Calculated properties

Q: What does r2SCAN+rVV10 give for SrBiCuSe3 [P21/m]?
A: The rms displacement along one axis at 298 K (Sr) is 0.109 Å, the rms displacement along one axis at 298 K (Bi) is 0.108 Å, the rms displacement along one axis at 298 K (Cu) is 0.144 Å and the rms displacement along one axis at 298 K (Se) is 0.105 Å.

Task: estimate the r²SCAN result for uranium ruthenium hydride (URuH₅) [Immm].
Answer: states at the Fermi level 0.34 per eV per atom

Task: estimate the r2SCAN+rVV10 result for thallium actinium iodide (TlAcI) [R3̄m].
Answer: quadrupole coupling size (I) 64.4 MHz and highest NQR line (I) 19.3 MHz

Task: estimate the r²SCAN result for IrZn/a-HfO₂ (remark: a learned potential made the glass; this method failed a lab check: effective work function on HfO₂).
Answer: effective work function 3.999 eV

Task: estimate the G₀W₀@HSE06 with spin-orbit coupling result for NaBi2 [C2/m] (start: HSE06).
Answer: margin of the class by G0W0 0.17 eV, inversion energy by G0W0 (negative if inverted) -0.37 eV and lasting inversion energy by G0W0 -0.17 eV

Q: What does r²SCAN give for scandium tantalum nitride (ScTaN₂) [P6₃/mmc]?
A: The shear modulus is 211 GPa, the Young's modulus is 511 GPa, the Poisson ratio is 0.21, the density is 9.83 g/cm³, the hydrostatic bulk modulus is 293 GPa and the universal anisotropy index is 0.01.

Task: estimate the DFT-LDA result for intermetallic Ca₄PdCu₃ [Pmm2].
Answer: energy of formation -0.3 eV per atom

Task: estimate the r2SCAN+rVV10 result for the (112̄1) face of intermetallic BaCu₂Al₃ [P6/mmm].
Answer: surface energy 1.1 J/m²

Task: estimate the r2SCAN+rVV10 with HSE06 band edges result for H at an interstitial site in rubidium terbium scandium telluride (Rb₂TbScTe₄) [P2/m] (Δμ at the growth limit of lowest defect ΔHf) (remark: further charges may be stable).
Answer: formation energy with Fermi level at valence band top (charge +1) 1.15 eV and formation energy with Fermi level at valence band top (charge -1) 2.69 eV

Q: What does r2SCAN+rVV10 give for amorphous Zr₀.₆₉Ba₀.₁₆Nb₀.₁₅O₁.₉₁ (remark: a learned potential made the glass)?
A: The density is 5.337 g/cm³, the Young's modulus is 104.658 GPa, the mean coordination of the cations is 6.590, the mean bond length is 2.252 Å and the formation energy is -3.499 eV/atom.

Q: What does r²SCAN give for Hf6CoRu5 [Immm]?
A: The mean Bader charge (Hf) is 1.54 e, the mean Bader charge (Co) is -0.93 e and the mean Bader charge (Ru) is -1.67 e.

Q: What does r2SCAN+rVV10 with HSE06 band edges give for Ge-site Ga in MgGeTe₂ [R3̄m] (remark: further charges may be stable)?
A: The transition level above valence band (+1/-1) is 0.30 eV and the transition level below conduction band (+1/-1) is 0.33 eV.